Computed values

With LDA, we obtain for SnS2 (tin disulfide) (space group #166) a cell volume V (hexagonal axes) of 198.7 Å³ and a number of atoms in the cell of 9.
With SevenNet-0+D3(BJ) (machine-learned potential), we obtain for HfSi5N8 (space group #216) a cell volume V (56 atoms) of 512.8 Å³ and a volume per atom of 9.157 Å³.
With PBEsol, we obtain for Sc3In2Te6 (space group C2/m) a cell volume V of 661.6 Å³ and a number of atoms in the cell of 22.
Calculations on Sc2AsP (space group #227) with r2SCAN yield a cell volume V (64 atoms) of 1258 Å³ and a volume per atom of 19.65 Å³.
Calculations on orthorhombic calcium titanate with r2SCAN+rVV10 yield a cell volume V of 221.2 Å³ and a number of formula units Z of 4.
Calculations on TiAu3Zn2 (space group #123) with r2SCAN yield a cell volume V (Z = 1) of 96.54 Å³ and a volume per atom of 16.09 Å³.
With HSE06, we obtain for Hf3Rh (space group Cmcm) a cell volume V of 320.4 Å³ and a number of formula units Z of 4.
Calculations on YPd5Sb (space group P4/mmm) with r2SCAN yield a cell volume V (Z = 1) of 126.8 Å³.
Calculations on Au2Al (space group Cmmm) with PET-MAD-S 1.6 (machine-learned potential) yield a cell volume V (12 atoms) of 199.2 Å³ and a volume per atom of 16.60 Å³.
Calculations on Rb4RuO4 (space group C2/m) with PBEsol yield a cell volume V of 375.8 Å³ and a number of atoms in the cell of 18.
With SevenNet-0 (machine-learned potential), we obtain for Al5N2As3 (space group R3m) a cell volume V (hexagonal axes) of 520.1 Å³ and a number of formula units Z of 3.
With MACE-MPA-0 (machine-learned potential), we obtain for Na2TaNbO6 (space group #148) a cell volume V (hexagonal axes) of 369.3 Å³, a number of atoms in the cell of 30 and a volume per atom of 12.31 Å³.
Calculations on CoB (space group Cmcm) with MACE-MPA-0 (machine-learned potential) yield a cell volume V (8 atoms) of 62.97 Å³.
With PBEsol+D3, we obtain for Cd3Te2Cl2 (space group #199) a cell volume V (28 atoms) of 703.3 Å³.
Calculations on SnSi5C6 (space group #156) with PBE+D3 yield a cell volume V of 135.5 Å³, a number of formula units Z of 1 and a volume per atom of 11.29 Å³.
With PBEsol, we obtain for PtNi2Co3 (space group P4/mmm) a cell volume V of 68.19 Å³ and a number of atoms in the cell of 6.
Calculations on MoPb2 (space group #180) with LDA yield a cell volume V of 189.2 Å³, a number of atoms in the cell of 9 and a volume per atom of 21.02 Å³.
With r2SCAN, we obtain for CaCuAsF (space group #129) a cell volume V (Z = 2) of 130.7 Å³.
With PET-OMat-S (machine-learned potential), we obtain for MgCd4S3Se2 (space group C2/m) a cell volume V of 428.8 Å³ and a number of formula units Z of 2.
With MACE-MPA-0 (machine-learned potential), we obtain for GaInSSe (space group #160) (remark: doubtful: it relaxed to a cell whose proportions differ from the given one's by over 8%) a cell volume V (hexagonal axes) of 283.8 Å³ and a number of formula units Z of 3.
With PET-OMat-S (machine-learned potential), we obtain for CoNi3Ge2 (space group P4mm) a cell volume V (6 atoms) of 73.90 Å³.
Calculations on MgLa2SiS6 (space group #148) with GAM yield a cell volume V (hexagonal axes) of 638.0 Å³, a number of formula units Z of 3 and a volume per atom of 21.27 Å³.
Calculations on TiNiSb (space group #129) with r2SCAN yield a cell volume V of 99.60 Å³, a number of formula units Z of 2 and a volume per atom of 16.60 Å³.
With PBEsol+D3(BJ), we obtain for antifluorite Rb2Te (space group Fm-3m) a cell volume V (12 atoms) of 562.6 Å³.